At the PBEsol level, Ca3HfCrO7 (I4mm, no. 107) shows a unit cell volume (Z = 2) of 300.5 Å³. At the r2SCAN level, HfNbN (P4/nmm, no. 129) shows a volume of the conventional unit cell (Z = 2) of 84.32 Å³ and a volume per atom of 14.05 Å³.